r2SCAN+rVV10 predicts that RbNdSnBr6 [P312] has an energy separation between the two highest valence bands of 1.10 eV.

DD-RSH-CAM predicts that a carbon substitutional on arsenic in As4CdGe2Mg [#82] has an acceptor ionization energy (0/-1) of 0.02 eV and a charge-state transition level (0/-1) under the CBM of 1.22 eV.

DFT (LDA) gives the (11-20) surface plane of AlAsInSb [#160] (4.3 Å film) (remark: doubtful: it includes the strain energy of another functional's geometry) a γ_surf of 0.5 J/m2.

DFT-r2SCAN predicts that HfIrSb [#111] has a calculated energy gap of 0.0 eV.

r2SCAN+U+rVV10 gives geminite (CuHAsO4·H2O) a mean Bader atomic volume of copper of 9.4 Å^3, a mean Bader atomic volume of hydrogen of 1.6 Å^3, a mean Bader atomic volume of arsenic of 7.6 Å^3 and a mean Bader atomic volume of oxygen of 15.2 Å^3.

DFT-r2SCAN gives AlCu2 [#129] a product of resistivity and electron mean free path along the c direction of 8.540 10⁻¹⁶ Ω m².

r2SCAN+rVV10 predicts that GaTe4Y5 [#87] has a second-order elastic constant C16 of 17.8 GPa.

DFT-HSE06 gives a gallium substitutional on tellurium in O3SrTe [#14] (1 in 8) a substitution energy of 0.6 eV.

DFT-r2SCAN predicts that AgAlScZn [#216] has a calculated energy gap of 0.0 eV.

DFT (LDA) predicts that MgS2Se2Zn3 [#5] has a formation energy of -0.9 eV per atom.

SevenNet-l3i5 (machine-learned potential) gives CrNi12Sn3 [#123] a V/N of 12 Å^3/atom.

DFT (LDA) predicts that TaAu [Pmmn] has a lowest Γ-point phonon frequency excluding acoustic modes (imaginary reported as negative) of 105.0 cm^-1.

DFT-HSE06 gives C2HO2Br3 [#15] a calculated energy gap of 4.8 eV.

r2SCAN+U predicts that Cr2Fe3O24P6V [#1] has a mean Bader atomic volume of iron of 7.5 Å^3, a mean Bader atomic volume of chromium of 8.8 Å^3, a mean Bader atomic volume of vanadium of 7.8 Å^3, a mean Bader atomic volume of phosphorus of 2.8 Å^3 and a mean Bader atomic volume of oxygen of 14.7 Å^3.

r2SCAN+U gives Y2Cr2O7 [C2/m] an energy above the ground-state hull of 107 meV/atom and a ρ of 4.19 g/cm³.

DFT-PBEsol gives AlAs4B3 [#160] (+1% uniaxial strain along [1-100]) a DOS within ~0.2 eV of EF of 0.074 states/eV per atom, an energy relative to the unstrained structure of 0.829 meV/atom and an applied uniaxial stress (σ > 0 for tension) of 1.819 GPa.

DFT-r2SCAN predicts that Be2C2V [#164] has a bulk modulus B0 of 239 GPa.

r2SCAN+rVV10 predicts that BiCs3Pu2Te6 [#12] has a mean Bader atomic volume of cesium of 40.7 Å^3, a mean Bader atomic volume of bismuth of 27.1 Å^3, a mean Bader atomic volume of plutonium of 23.9 Å^3 and a mean Bader atomic volume of tellurium of 48.7 Å^3.

r2SCAN+U gives MnO4Sb [#65] a second-order elastic constant C44 of 67.4 GPa, a second-order elastic constant C55 of 91.4 GPa and a second-order elastic constant C66 of 29.1 GPa.

r2SCAN+rVV10 gives NpRb2Se3 [#12] a bulk modulus B0 of 32 GPa.

r2SCAN with spin–orbit coupling predicts that CdCu2GeS3Te [#8] (remark: The undoped crystal's own electrons and holes change the coefficient by 10 μV/K or more up to 10¹⁸ per cm³ at 600 K and up to 10¹⁹ at 900 K, and the second set's often at heavier doping and lower temperature too. Those values, of which some even have their sign reversed, hang on the gap, and on giving electrons and holes the same relaxation time. r2SCAN usually makes a gap too narrow. HSE06 gives these bands a gap of 1.17 eV) has an electrical conductivity per relaxation time σ/τ of the undoped material in its most conductive direction at 300 K of 0.00013 ×10¹⁸ per Ω m s, an electrical conductivity per relaxation time σ/τ of the undoped material in its most conductive direction at 600 K of 0.046 ×10¹⁸ per Ω m s, an electrical conductivity per relaxation time σ/τ of the undoped material in its most conductive direction at 900 K of 0.43 ×10¹⁸ per Ω m s, an undoped σ/τ along the second-best conducting axis at 300 K of 0.00012 ×10¹⁸ per Ω m s, an undoped σ/τ along the second-best conducting axis at 600 K of 0.044 ×10¹⁸ per Ω m s and an undoped σ/τ along the second-best conducting axis at 900 K of 0.39 ×10¹⁸ per Ω m s.

DFT-r2SCAN gives C17H8Br2O3 [C2/c] a r²SCAN energy gap without spin-orbit interaction of 2.29 eV.

r2SCAN+SOC predicts that Pd13Te3 [Fd-3m] (remark: doubtful: it includes the strain energy of another functional's geometry) has a formation energy of -0.2 eV per atom.

DFT-r2SCAN gives CrS2Tl [#160] a magnetic moment per atom of 0.8 Bohr magnetons per atom. Experiment gives CrS2Tl (phase not stated) a saturation moment per atom of 0.497 μB (powder, 3 K).